Simulation summary

| Compound | Space group | Theory | Result |
|---|---|---|---|
| Cd2P3Cl | C2/c | DFT-r2SCAN | Cd phonon band center 93 cm-1; P phonon band center 313 cm-1; Cl phonon band center 124 cm-1 |
| MnP2S6 | C2 | r2SCAN+rVV10 | phonon band center 279 cm-1; θD (from mean phonon frequency) 535 K; largest phonon band gap 102 cm-1; zero-point energy 51.8 meV/atom; isochoric specific heat capacity (298 K) 0.609 J/g·K |
| Co2Mn3O8 | Pmn2_1 | r2SCAN+U | Co phonon band center 212 cm-1; Mn phonon band center 345 cm-1; O phonon band center 485 cm-1 |
| Ag3GeF7 | Cm | DFT-r2SCAN | Ag phonon band center 84 cm-1; Ge phonon band center 301 cm-1; F phonon band center 299 cm-1 |
| marcasite-type RuP2 | Pnnm | DFT-r2SCAN | Ru phonon band center 226 cm-1; P phonon band center 350 cm-1 |